## barium lithium gold arsenide Ba2LiAuAs2 in P-6m2, +2% biaxial strain in (10-10), no Poisson relaxation
DFT (PBEsol) results
lowest optical phonon at the zone centre (negative if imaginary): 59.51 cm⁻¹

## SrAcCrO4 in I4mm
r²SCAN+U results
quadrupole coupling size (Cr): 10.4 MHz
highest NQR line (Cr): 5.18 MHz
field gradient Vzz (Ac): -23.0 ×10²¹ V/m²
field gradient's asymmetry (Ac): 0.00

## Sc2TeS2 in Immm, Sc vacancy, in the growth that favours it most
r²SCAN+rVV10 with HSE06 band edges results
remark: further charges may be stable
formation energy with Fermi level in mid gap: 2.20 eV

## barium bismuth titanium oxide BaBi7Ti6O24 in P1
DFT (r2SCAN) results
effective density of valence states at 300 K: 8.8e+19 per cm³
distance to the next valence band of its spin: 0.09 eV
distance to the valence top of the other spin: 0.07 eV

## AlSiO3 in P-31m, biaxial ε∥ = +1%, (0001) plane
DFT (r2SCAN) results
volume: 10.9 Å³ per atom

## BaMg2(AsO4)2 in R-3
DFT (r2SCAN) results
bulk over shear modulus: 1.38
longitudinal sound speed: 5.31 km/s
transverse sound speed: 3.22 km/s
mean sound speed: 3.56 km/s
Debye temperature: 451 K
minimum lattice thermal conductivity: 1.2 W/(m K)

## CsNaPo in P4/nmm
hybrid DFT (HSE06) results
calculated band gap: 2.12 eV

## MgRuSi in Pnma
DFT (r2SCAN) results
permittivity at 633 nm (ε1): -4.1
permittivity at 633 nm (ε2): 20

## Ni6ZnSb in P-6m2
DFT (r2SCAN) results
bulk modulus: 188 GPa

## sodium barium bismuth arsenide Na3Ba3Bi2As in P-62m
r²SCAN+rVV10 results
field gradient Vzz (As): 2.90 ×10²¹ V/m²
field gradient's asymmetry (As): 0.00
quadrupole coupling size (As): 21.8 MHz
highest NQR line (As): 10.9 MHz

## intermetallic UHg2 (10-10) in P6/mmm, 4.4-Å-thick slab
hybrid DFT (HSE06) results
density of states within about 0.2 eV of the Fermi level: 0.561 states/eV per atom
spin polarisation near the Fermi level: -13.53 %
largest spin moment on one atom: 3.169 μB

## Cu2SnSiAs4 in I-4
DFT (r2SCAN) results
states at the Fermi level: 0.50 per eV per atom

## VBrF in C2/m
r²SCAN+U+rVV10 results
calculated least direct gap: 2.93 eV

## strontium promethium protactinium sulfide Sr2PmPaS6 in P21/c
r²SCAN+rVV10 results
mean Bader basin volume (Sr): 19.4 Å³
mean Bader basin volume (Pm): 18.2 Å³
mean Bader basin volume (Pa): 18.4 Å³
mean Bader basin volume (S): 31.7 Å³

## strontium calcium palladium phosphide SrCaPd2P2 in Pmm2
MACE-MPA-0 (machine-learned potential) results
formation energy: -1.02 eV per atom

## ZnNi2F6 in P42/mnm
r²SCAN+U results
isochoric specific heat at 298 K: 0.639 J/(g K)